Computed values

When ordered Ba0.125Ca0.875 [Immm] is calculated with DFT (r2SCAN), the energy above hull (E_hull) is 26 meV atom⁻¹, the cohesive energy (E_coh) is 2.05 eV/atom and the density is 1.87 g cm⁻³.
When CaO3Zn2 [Cmc21] is calculated with strained cells' levels (r2SCAN, without spin-orbit coupling), the DP constant for holes is 0.6 eV.
We ran r2SCAN+rVV10 on F2FeS6 [P-1] and found that its elastic stiffness constant C24 is -9.4 GPa, its elastic stiffness constant C25 is -1.0 GPa, its elastic stiffness constant C26 is 0.6 GPa, its elastic stiffness constant C34 is -9.7 GPa, its elastic stiffness constant C35 is 3.0 GPa and its elastic stiffness constant C36 is -0.9 GPa.
When Ni2Sr13 [P-1] is calculated with DFT (r2SCAN), the elastic stiffness constant C44 is 11.5 GPa, the elastic stiffness constant C55 is 8.5 GPa, the elastic stiffness constant C66 is 8.5 GPa, the elastic stiffness constant C14 is 1.0 GPa, the elastic stiffness constant C15 is 2.4 GPa and the elastic stiffness constant C16 is -2.5 GPa.
When CuScSrTe3 [P21/m] is calculated with DFT (PBEsol), the bulk modulus B is 42 GPa.
When CaCeF8Li2 [I-4] is calculated with DFT (r2SCAN), the shear modulus is 27.5 GPa, the Young's modulus is 73.3 GPa, the Poisson's coefficient ν is 0.33, the density is 3.90 g cm⁻³, the bulk modulus under hydrostatic loading is 73.3 GPa and the elastic anisotropy index Aᵁ is 0.96.
We ran DFT (r2SCAN) on Ni2Rh2Zn [C2/m] and found that its mean Bader atomic volume of nickel is 11.0 Å^3, its mean Bader atomic volume of rhodium is 14.9 Å^3 and its mean Bader atomic volume of zinc is 10.5 Å^3.
We ran hybrid DFT (HSE06) on GeI3Tl [R-3] and found that its elastic constant C44 is 3.28 GPa.
We ran hybrid DFT (HSE06) on Ta2RuPtSn2 [I-42d] and found that its theoretical smallest valence-to-conduction band separation at the same k-point is 1.56 eV, its theoretical fundamental gap including spin–orbit effects is 1.39 eV and its theoretical min. direct gap (incl. SOC) is 1.50 eV.
When F7GaNa2Ni [Imma] is calculated with r2SCAN+U, the K/μ is 1.82, the longitudinal wave speed cL is 5.63 km/s, the sound velocity vT (shear mode) is 3.17 km/s, the Debye sound velocity vD is 3.53 km/s, the Debye temperature is 456 K and the minimum lattice thermal conductivity is 1.3 W/(m K).
When nickel ditelluride/antimonene monolayer is calculated with r2SCAN+rVV10, the work of separation without relaxation is 0.302 J/m2, the interlayer distance is 3.26 Å, the work function Φ of the contact is 4.67 eV and the sheet-induced vacuum level shift is -0.376 eV.
When nickel monoaluminide (110) [Pm-3m] on cadmium selenide (110) [F-43m] is calculated with r2SCAN+rVV10, the shortest distance across the interface is 2.40 Å and the potential step due to the interface dipole is 0.41 eV.
When C20H16N4O16Pr2 [P-1] is calculated with r2SCAN+rVV10, the K/μ is 2.71, the longitudinal wave speed cL is 4.85 km/s, the sound velocity vT (shear mode) is 2.42 km/s, the Debye sound velocity vD is 2.71 km/s, the Debye temperature is 375 K and the minimum lattice thermal conductivity is 1.2 W/(m K).
We ran r2SCAN + SOC on AlBaLaO4 [P212121] and found that its SOC-induced valence-band spin splitting is 4 meV and its conduction band spin-splitting energy is 6 meV.
We ran MACE-MPA-0 (machine-learned potential) on Ca3OZn [Pm-3m] and found that its min. optical phonon freq. at Γ (imag. as negative) is 70.73 1/cm.
We ran DFT (r2SCAN) on IrSSb [Pca21] and found that its elastic stiffness constant C44 is 84.2 GPa, its elastic stiffness constant C55 is 79.7 GPa and its elastic stiffness constant C66 is 84.8 GPa.
When C10H20O2 [P21] is calculated with r2SCAN+rVV10, the elastic stiffness constant C11 is 24.2 GPa, the elastic stiffness constant C12 is 8.3 GPa, the elastic stiffness constant C13 is 3.7 GPa, the elastic stiffness constant C22 is 17.4 GPa, the elastic stiffness constant C23 is 10.0 GPa and the elastic stiffness constant C33 is 18.8 GPa.
We ran hybrid DFT (HSE06) on BCuTa [Cmcm] (8 GPa) and found that its theoretical Eg is 0.0 eV.
When Sr2AlVO5 [Ima2] (at 300 K) is calculated with r2SCAN+U, the frequency at 50% cumulative lattice thermal conductivity for 100 nm grains is 76 1/cm and the frequency at 90% cumulative lattice thermal conductivity for 100 nm grains is 388 1/cm.
We ran r2SCAN with HSE06 band edges on Cl_O in Mg2O3Zn [P-3m1] (2d site at (1/3, 2/3, 0.83)) and found that its (+1/0) CTL above the VBM is 4.94 eV and its donor ionization energy (+1/0) is 0.02 eV.
We ran DFT (r2SCAN) on NPdSr2Zn [P21/m] and found that its elastic stiffness constant C44 is 19.9 GPa, its elastic stiffness constant C55 is 22.4 GPa, its elastic stiffness constant C66 is 18.5 GPa, its elastic stiffness constant C15 is -0.4 GPa, its elastic stiffness constant C25 is -0.1 GPa and its elastic stiffness constant C35 is 8.2 GPa.
When MnSc2O4 [Fd-3m] is calculated with r2SCAN+U, the total magnetic moment per atom is 0.0 μB/atom.
We ran hybrid DFT (HSE06) on V_Si–H_i in 3C-CSi (remark: v_Si–H_i(+1) can rearrange into a lower defect; v_Si–H_i can rearrange into a lower defect) and found that its (+1/0) CTL above the VBM is 0.03 eV and its donor ionization energy (+1/0) is 2.19 eV.
When interstitial Ga in Zn2HfO4 [C2/m] is calculated with the study of a defect (r2SCAN, against HSE06's band edges), the formation energy of the defect with the Fermi level at mid-gap, under growth conditions that favour it is 0.14 eV and the formation energy of the interstitial with the Fermi level at midgap, referenced to the pure element is -0.35 eV.